Calculated properties

formula; space group; theory; remark; result
triclinic Cr₃VSe₅S; No. 1; PBEsol; another spin order may be lower; total spin moment 9.92 μB per formula unit
rhombohedral Pb₂RuSrO₆; No. 148; r2SCAN; another spin order may be lower; net magnetic moment per formula unit 2.0 μB
ZrRhBi; F-43m; r2SCAN; -; total spin moment 0.00 μB/formula unit
rhombohedral Sc₄C₂PI; No. 166; r2SCAN+rVV10; -; total spin moment per formula unit 0.00 μB
monoclinic Ni₃AgCu₂O₆; No. 12; r2SCAN; another spin order may be lower; magnetic moment 3.0 μB/formula unit
tetragonal VTiBa₂O₆; No. 123; HSE06; other calculations of this phase find no net moment; net moment 1.0 μB per formula unit
monoclinic CuFe₂P₄O₁₄; No. 14; r2SCAN+U; -; net magnetic moment 9.00 μB/formula unit
tetragonal FeIrCaGe₂; No. 119; PBEsol; other calculations of this phase find no net moment; magnetic moment 0.82 μB/formula unit
monoclinic VSr₃O₄; No. 13; HSE06; -; magnetic moment 0.00 μB per formula unit
orthorhombic ZrSr₂O₄; No. 55; r2SCAN; -; magnetic moment per formula unit 0.00 μB
monoclinic LaCCl; No. 12; r2SCAN+rVV10; -; magnetic moment per formula unit 0.00 μB
Ca3Fe4Ge4; I-43m; r2SCAN; -; total magnetic moment 0.00 μB/formula unit
monoclinic V₃BaO₈; No. 11; r2SCAN+U; -; magnetic moment 0.00 μB per formula unit
Lu4O5; Pbca; r2SCAN; -; total magnetic moment 0.00 μB per formula unit
orthorhombic SrGa₂Se₄ (strontium selenogallate); No. 66; r2SCAN+rVV10; -; total magnetic moment 0.00 μB/formula unit
triclinic Mo₄O₁₁P₂; No. 2; r2SCAN+U; -; net moment 0.00 μB per formula unit
full-Heusler SnTiNi₂; -; HSE06+D3; -; net moment 0.00 μB/formula unit
Ca2ScInSe4; Cmmm; r2SCAN+rVV10; -; magnetic moment 0.00 μB/formula unit
KBaNb4WO9; P4mm; r2SCAN; -; net moment 0.00 μB/formula unit
rhombohedral PdZr₁₂C₈Sb₈; No. 166; r2SCAN; -; total spin moment per formula unit 0.00 μB
rhombohedral FeAl (iron monoaluminide); No. 166; r2SCAN; -; net magnetic moment per formula unit 0.76 μB
LiNbO3-type InFeO₃; -; r2SCAN+U; -; net moment per formula unit 0.00 μB
orthorhombic Zr₂CaBaO₆; No. 44; r2SCAN; -; total magnetic moment per formula unit 0.00 μB
cubic Cd₃As₂ (cadmium arsenide); No. 224; r2SCAN+rVV10; -; total spin moment 0.00 μB/formula unit
trigonal Mg₇Sm₂Sb₇; No. 164; r2SCAN; 4f moments left out; total spin moment per formula unit 0.00 μB
triclinic Ni₃₆Zn₃CdO₄₀; No. 2; HSE06; the magnetic order is undecided; net magnetic moment per formula unit 8.0 μB
cubic Ga₄Ni₁₂N₃; No. 229; r2SCAN; -; total spin moment 0.00 μB per formula unit
Na3LaZnS4; R3m; r2SCAN+rVV10; -; total spin moment per formula unit 0.00 μB
MnFeCo3Ni2Pd; C2/m; HSE06; another spin order may be lower; magnetic moment per formula unit 15.06 μB
monoclinic Lu₂Na₂B₂TeO₁₀; No. 14; r2SCAN+rVV10; -; net magnetic moment 0.00 μB per formula unit
monoclinic Cr₅MgTe₃Se₅; No. 8; r2SCAN; another spin order may be lower; magnetic moment 16.00 μB per formula unit
monoclinic CuY₂KS₄; No. 12; r2SCAN; -; total magnetic moment per formula unit 0.00 μB